First-principles data

Zr2O [P-3m1]
functional: r²SCAN
lowest optical phonon at the zone centre (negative if imaginary): 117.6 cm⁻¹
mean linear thermal expansion coefficient at 300 K: 7.695 10⁻⁶/K
thermal expansion coefficient across the c axis at 300 K: 6.402 10⁻⁶/K
thermal expansion coefficient along the c axis at 300 K: 10.28 10⁻⁶/K
mean Grüneisen parameter at 300 K: 1.714
heat capacity at constant pressure at 300 K: 68.28 J/(mol K)

K3Zn2O4 [C2/c]
functional: r²SCAN
energy above hull: 53 meV/atom
cohesive energy: 3.29 eV/atom
states at Fermi level: 0.55 per eV per atom
unenhanced Sommerfeld coefficient: 11.61 mJ/(mol K²)
density: 3.57 g/cm³

La2(HPO3)3·2H2O [P-1]
functional: r²SCAN
vibrational entropy (50 K): 32 J/(mol K)
vibrational entropy (100 K): 110 J/(mol K)
vibrational entropy (200 K): 260 J/(mol K)
vibrational entropy (298 K): 377 J/(mol K)
vibrational entropy (600 K): 649 J/(mol K)
vibrational entropy (1000 K): 888 J/(mol K)

SnVS4 [P-3m1, #164]
functional: PBEsol+DMFT
electronic heat capacity coefficient γ: 39.198 mJ/(mol K²)